Simulation summary

compound	space group	theory	remark	result
SeO₂Cl₂	Fdd2, orthorhombic	rev-vdW-DF2	-	volume of the unit cell 907.8 Å³; number of atoms in the cell 40
RhSr₂Sb₂	C2/m, monoclinic	r2SCAN+rVV10	-	volume of the unit cell 568.8 Å³; number of formula units Z 4
CdKSb	P4/nmm, tetragonal	LDA	-	volume of the unit cell (Z = 2) 176.9 Å³
zinc blende ZnTe	-	MS2	-	volume of the unit cell (8 atoms) 223.6 Å³
MgB₁₂	Fm-3m, cubic	r2SCAN	-	volume of the unit cell 408.7 Å³; number of atoms in the cell 52
Ti₂LaNaO₆	P4/mmm, tetragonal	r2SCAN	-	volume of the unit cell 117.0 Å³; number of atoms in the cell 10
GeSiO₄	I-4, tetragonal	rigid-ion Morse (force field)	doubtful	volume of the unit cell 226.4 Å³; number of formula units Z 2
HfZr2Rh6Ga3	Immm	PBEsol	-	volume of the unit cell 364.5 Å³; number of atoms in the cell 24
FeSr₂O₂F₂	I4/mmm, tetragonal	r2SCAN	-	volume of the unit cell 205.9 Å³; number of formula units Z 2; volume per atom 14.71 Å³
L12 Pd3Sn	Pm-3m	HSEsol	-	volume of the unit cell 61.88 Å³; number of atoms in the cell 4
Ba₄Te₃S	Pm-3m, cubic	rMS-RPBEl	-	volume of the unit cell 341.8 Å³; number of formula units Z 1; volume per atom 42.73 Å³
C₁₄H₁₀FNO₂	P-1, triclinic	r2SCAN+rVV10	-	volume of the unit cell 512.4 Å³; number of atoms in the cell 56
CaAg₂SiO₄	I-42m, tetragonal	SevenNet-0 (machine-learned potential)	-	volume of the unit cell 221.1 Å³; number of formula units Z 2; volume per atom 13.82 Å³
CoNiCuAl3	Amm2	r2SCAN	-	volume of the unit cell (12 atoms) 143.0 Å³; volume per atom 11.92 Å³
SnIn₄MnSe₈	R3m, rhombohedral	r2SCAN+rVV10	-	volume of the unit cell (hexagonal axes, Z = 3) 1088 Å³
ZrOSe	F-43m, cubic	MACE-MPA-0 (machine-learned potential)	-	volume of the unit cell (Z = 4) 220.5 Å³; volume per atom 18.37 Å³
Ba3MoS6	C2/m	r2SCAN	-	volume of the unit cell 565.2 Å³; number of atoms in the cell 20
Ga5AlN2P4	P3m1	r2SCAN	-	volume of the unit cell 206.6 Å³; number of formula units Z 1; volume per atom 17.22 Å³
CdZnSi	Fmmm, orthorhombic	PBEsol	-	volume of the unit cell 422.5 Å³; number of formula units Z 8
Zn₄AuPt₃	P4/mmm, tetragonal	PET-OMAD-S (machine-learned potential)	-	volume of the unit cell 114.2 Å³; number of atoms in the cell 8
CsNO₂	Cm, monoclinic	HSE06	-	volume of the unit cell 202.7 Å³; number of atoms in the cell 8
CdAg₂Se₄	I4₁/a, tetragonal	r2SCAN+rVV10	doubtful: the cell's symmetry or starting geometry may have kept it from a lower structure	volume of the unit cell 633.3 Å³; number of formula units Z 4
Sn₄InAu₂	R-3m, rhombohedral	r2SCAN+SOC	-	volume of the unit cell (hexagonal axes, Z = 3) 536.3 Å³
epsilon-MoO₃	-	r2SCAN+rVV10	-	volume of the unit cell 98.76 Å³; number of atoms in the cell 8